1. Ti6Rh5Pd (Immm): r2SCAN intraband plasma frequency 4.23 eV, root-mean-square Fermi velocity 3.21 ×10⁵ m/s, ρ<sub>0</sub> × λ 10.4 ×10⁻¹⁶ Ω m², ω<sub>p</sub>,min 3.71 eV, maximum plasma frequency 5.03 eV, electrical resistivity times electron mean free path (ρ·λ) for transport along the best axis 7.21 ×10⁻¹⁶ Ω m²
2. NaSr<sub>2</sub>WO<sub>6</sub> (#14): r2SCAN intraband plasma frequency 0.21 eV, root-mean-square Fermi velocity 0.57 ×10⁵ m/s, ρ<sub>0</sub> × λ 692 ×10⁻¹⁶ Ω m², ω<sub>p</sub>,min 0.15 eV, maximum plasma frequency 0.24 eV, electrical resistivity times electron mean free path (ρ·λ) for transport along the best axis 562 ×10⁻¹⁶ Ω m²
3. La<sub>2</sub>PdAl<sub>3</sub> (#194): r2SCAN intraband plasma frequency 3.32 eV, root-mean-square Fermi velocity 4.05 ×10⁵ m/s, ρ<sub>0</sub> × λ 19.7 ×10⁻¹⁶ Ω m², ω<sub>p</sub>,min 3.05 eV, maximum plasma frequency 3.82 eV, electrical resistivity times electron mean free path (ρ·λ) for transport along the best axis 14.6 ×10⁻¹⁶ Ω m²
4. Fe<sub>2</sub>MnSb (#225): r2SCAN intraband plasma frequency 3.56 eV, root-mean-square Fermi velocity 3.18 ×10⁵ m/s, ρ<sub>0</sub> × λ 13.4 ×10⁻¹⁶ Ω m²
5. V<sub>3</sub>O<sub>2</sub>Te<sub>4</sub> (#12): r2SCAN+rVV10 intraband plasma frequency 3.28 eV, root-mean-square Fermi velocity 4.46 ×10⁵ m/s, ρ<sub>0</sub> × λ 33.4 ×10⁻¹⁶ Ω m², ω<sub>p</sub>,min 0.68 eV, maximum plasma frequency 5.54 eV, electrical resistivity times electron mean free path (ρ·λ) for transport along the best axis 14.3 ×10⁻¹⁶ Ω m²
6. Ti3C2S (P63/mmc): r2SCAN intraband plasma frequency 2.53 eV, root-mean-square Fermi velocity 3.68 ×10⁵ m/s, ρ<sub>0</sub> × λ 31.5 ×10⁻¹⁶ Ω m², ω<sub>p</sub>,min 2.35 eV, maximum plasma frequency 2.62 eV, electrical resistivity times electron mean free path (ρ·λ) for transport along the best axis 28.7 ×10⁻¹⁶ Ω m²
7. La2Y2Pt3 (I213): r2SCAN intraband plasma frequency 1.73 eV, root-mean-square Fermi velocity 1.93 ×10⁵ m/s, ρ<sub>0</sub> × λ 35.8 ×10⁻¹⁶ Ω m²
8. Fe<sub>5</sub>As (#12): r2SCAN intraband plasma frequency 4.54 eV, root-mean-square Fermi velocity 4.14 ×10⁵ m/s, ρ<sub>0</sub> × λ 12.6 ×10⁻¹⁶ Ω m², ω<sub>p</sub>,min 4.05 eV, maximum plasma frequency 4.80 eV, electrical resistivity times electron mean free path (ρ·λ) for transport along the best axis 11.1 ×10⁻¹⁶ Ω m²
9. Mg4Ag3Au (R-3m): r2SCAN intraband plasma frequency 7.96 eV, root-mean-square Fermi velocity 12.8 ×10⁵ m/s, ρ<sub>0</sub> × λ 10.2 ×10⁻¹⁶ Ω m², ω<sub>p</sub>,min 7.71 eV, maximum plasma frequency 8.08 eV, electrical resistivity times electron mean free path (ρ·λ) for transport along the best axis 9.90 ×10⁻¹⁶ Ω m²
10. Ni<sub>2</sub>PtUO<sub>8</sub> (#65): r2SCAN+U intraband plasma frequency 1.58 eV, root-mean-square Fermi velocity 2.69 ×10⁵ m/s, ρ<sub>0</sub> × λ 55.2 ×10⁻¹⁶ Ω m², ω<sub>p</sub>,min 1.27 eV, maximum plasma frequency 1.92 eV, electrical resistivity times electron mean free path (ρ·λ) for transport along the best axis 38.4 ×10⁻¹⁶ Ω m²
11. Nb<sub>3</sub>MoRu (#63): r2SCAN intraband plasma frequency 4.73 eV, root-mean-square Fermi velocity 5.65 ×10⁵ m/s, ρ<sub>0</sub> × λ 14.0 ×10⁻¹⁶ Ω m², ω<sub>p</sub>,min 4.04 eV, maximum plasma frequency 5.15 eV, electrical resistivity times electron mean free path (ρ·λ) for transport along the best axis 12.3 ×10⁻¹⁶ Ω m²
12. Cu3Ga (Pm-3m): r2SCAN intraband plasma frequency 9.16 eV, root-mean-square Fermi velocity 11.9 ×10⁵ m/s, ρ<sub>0</sub> × λ 7.06 ×10⁻¹⁶ Ω m²
13. CoRhTeO<sub>6</sub> (#163): r2SCAN+U intraband plasma frequency 1.27 eV, root-mean-square Fermi velocity 1.17 ×10⁵ m/s, ρ<sub>0</sub> × λ 40.5 ×10⁻¹⁶ Ω m², ω<sub>p</sub>,min 0.82 eV, maximum plasma frequency 1.44 eV, electrical resistivity times electron mean free path (ρ·λ) for transport along the best axis 33.9 ×10⁻¹⁶ Ω m²
14. La2Pd3ZnAl4 (P-4m2): r2SCAN intraband plasma frequency 4.11 eV, root-mean-square Fermi velocity 4.07 ×10⁵ m/s, ρ<sub>0</sub> × λ 13.1 ×10⁻¹⁶ Ω m², ω<sub>p</sub>,min 3.16 eV, maximum plasma frequency 4.51 eV, electrical resistivity times electron mean free path (ρ·λ) for transport along the best axis 10.8 ×10⁻¹⁶ Ω m²
15. Sr<sub>2</sub>CuZn<sub>3</sub>Ge<sub>4</sub> (#115): r2SCAN intraband plasma frequency 4.13 eV, root-mean-square Fermi velocity 6.87 ×10⁵ m/s, ρ<sub>0</sub> × λ 21.7 ×10⁻¹⁶ Ω m², ω<sub>p</sub>,min 3.10 eV, maximum plasma frequency 4.56 eV, electrical resistivity times electron mean free path (ρ·λ) for transport along the best axis 18.5 ×10⁻¹⁶ Ω m²
16. PdPt<sub>3</sub>Te<sub>8</sub> (#12): r2SCAN+rVV10 intraband plasma frequency 3.87 eV, root-mean-square Fermi velocity 5.78 ×10⁵ m/s, ρ<sub>0</sub> × λ 21.0 ×10⁻¹⁶ Ω m², ω<sub>p</sub>,min 3.54 eV, maximum plasma frequency 4.12 eV, electrical resistivity times electron mean free path (ρ·λ) for transport along the best axis 20.1 ×10⁻¹⁶ Ω m²